Simulation summary

Fe3MoB4 (space group Cc, monoclinic)
functional: DFT-r2SCAN
unit cell volume: 284.2 Å³
number of atoms in the cell: 32

Si6Sn5Ge (space group P31m)
functional: DFT-r2SCAN
unit cell volume: 313.1 Å³
number of formula units Z: 1